Q: What does r2SCAN+rVV10 give for InGaP2(100) (P-4m2) [zincblende (110)] with an AgAlSe2(110) (I-42d) overlayer, fit 2?
A: The work of separation W_sep is 0.58 J m-2, the minimum film–substrate interatomic distance is 2.30 Å and the interface dipole Δ is -0.01 eV.

Q: What does r2SCAN+rVV10 give for P63/mmc AuSn(10-11) on R-3m KNdTe2(10-14) (remark: this method failed a lab check: work of separation)?
A: The ideal work of separation is 0.753 J m-2.

Task: estimate the r2SCAN+rVV10 result for GeS(001) (Pnma) with a Mo3Si(100) (Pm-3n) overlayer (remark: this method failed a lab check: work of separation).
Answer: ideal work of separation 2.41 J m-2

Q: What does r2SCAN+rVV10 give for Ti(10-11) (P6_3/mmc) with a ZrTe(10-10) (P-6m2) overlayer, fit 4?
A: The ideal work of separation is 2.50 J m-2, the shortest distance across the interface is 2.77 Å and the work function of the film minus that of the substrate is 0.611 eV.

Task: estimate the r2SCAN+rVV10 result for CaF2(110) (Fm-3m) with a GdTaO4(001) (P2/c) overlayer.
Answer: ideal work of separation 1.07 J m-2, shortest distance across the interface 2.16 Å and interface dipole Δ 1.62 eV

Task: estimate the r2SCAN+rVV10 result for P63/mmc Ti2GaN(0001) on Fd-3m LaRu2(111).
Answer: ideal work of separation 3.42 J m-2, shortest distance across the interface 2.45 Å and work function of the film minus that of the substrate 2.84 eV

Task: estimate the r2SCAN+rVV10 result for PdS2(001) (Pbca) with a BaAg5(10-10) (P6/mmm) overlayer (remark: this method failed a lab check: work of separation).
Answer: ideal work of separation 1.11 J m-2

Q: What does r2SCAN+rVV10 give for CrO2(110) (P4_2/mnm) with a RhTe(10-10) (P6_3/mmc) overlayer?
A: The ideal work of separation is 0.72 J m-2, the shortest distance across the interface is 1.92 Å and the work function of the film minus that of the substrate is -1.28 eV.